Ga3AlSb4 in P-4m2 | PBEsol (remark: doubtful: two programs disagree under PBEsol) | c-axis component of the lattice thermal conductivity tensor at 300 K 28.74 W/(m·K)